Simulation summary

At the r²SCAN level, hexagonal Mg9BaGe2 (space group P6/mmm, no. 191) shows a volume of the conventional unit cell of 303.1 Å³, a number of formula units Z of 1 and a volume per atom of 25.26 Å³. At the GGA-PBEsol level, tetragonal AuZrSc4 (space group P4/mmm, no. 123) shows a cell volume (6 atoms) of 131.9 Å³. At the RPBE level, cubic NbTl3Se4 (space group I-43m, no. 217) shows a unit cell volume of 566.7 Å³, a number of formula units Z of 2 and a volume per atom of 35.42 Å³. At the r²SCAN level, TaIrSi (space group Pnma) shows a conventional cell volume (12 atoms) of 176.0 Å³. According to r²SCAN, tetragonal RuZr4 (space group I4/m, no. 87) has a unit cell volume of 207.2 Å³, a number of atoms in the cell of 10 and a volume per atom of 20.72 Å³. At the MS-B86bl level, hexagonal AlNbTiN (space group P-6m2, no. 187) shows a conventional cell volume (8 atoms) of 109.3 Å³. At the r²SCAN level, orthorhombic Al6Zr5Sc (space group Immm, no. 71) shows a cell volume (Z = 2) of 461.0 Å³ and a volume per atom of 19.21 Å³. At the GGA-PBE level, HfWTe8 (space group P422) shows a unit cell volume (10 atoms) of 305.9 Å³. At the rVV10 level, TiPt2Se4Te2 (space group P-3m1) shows a volume of the unit cell (9 atoms) of 215.7 Å³ and a volume per atom of 23.97 Å³. At the WC level, tetragonal AlGa3P4 (space group P-4m2, no. 115) shows a unit-cell volume of 164.6 Å³, a number of formula units Z of 1 and a volume per atom of 20.57 Å³. According to r²SCAN+U, rhombohedral CoK3Rb3F8 (space group R-3m, no. 166) has a conventional cell volume (hexagonal axes) of 914.8 Å³, a number of atoms in the cell of 45 and a volume per atom of 20.33 Å³. According to GGA-PBE, hexagonal Co4MoTi (space group P-6m2, no. 187) has a unit-cell volume (Z = 2) of 145.9 Å³. At the GGA-PBE level, rutile germanium(IV) oxide shows a cell volume of 58.52 Å³ and a number of atoms in the cell of 6. At the GGA-PBE level, rhombohedral WNi2CoO6 (space group R3, no. 146) shows a unit cell volume (hexagonal axes) of 313.9 Å³ and a number of atoms in the cell of 30. According to PET-OMat-S (machine-learned potential), MgVSbO6 (space group Cm) has a cell volume V of 219.0 Å³ and a number of formula units Z of 2. According to MACE-MPA-0 (machine-learned potential), Ti5VPd3 (space group Fmm2) has a unit-cell volume of 565.7 Å³ and a number of atoms in the cell of 36. According to HSE, tetragonal CuAu7 (space group I4/mmm, no. 139) has a unit cell volume of 271.0 Å³ and a number of atoms in the cell of 16. At the vdW-DF level, gray antimony (Sb) shows a cell volume V (hexagonal axes, 6 atoms) of 216.0 Å³. According to r²SCAN, Sc2Ni3Cu4 (space group Fmmm) has a unit cell volume of 471.2 Å³ and a number of atoms in the cell of 36. At the PET-MAD-S 1.6 (machine-learned potential) level, tetragonal Ta2ZrNbGe2 (space group I4mm, no. 107) shows a unit cell volume of 214.2 Å³, a number of formula units Z of 2 and a volume per atom of 17.85 Å³. According to r²SCAN, cubic CoLa3Ca (space group Pm-3m, no. 221) has a unit cell volume of 174.5 Å³ and a number of formula units Z of 1. According to GGA-PBEsol, orthorhombic CdMgHF3 (space group Cmcm, no. 63) has a volume of the unit cell (Z = 4) of 299.8 Å³. According to GGA-PBE, cubic ordered K0.5Na0.5MgF3 (space group Fm-3m, no. 225) has a conventional cell volume of 514.8 Å³ and a number of atoms in the cell of 40. According to r²SCAN+rVV10, hexagonal lead monosulfide (PbS) (space group P6_3mc, no. 186) has a volume of the unit cell of 108.1 Å³, a number of atoms in the cell of 4 and a volume per atom of 27.02 Å³.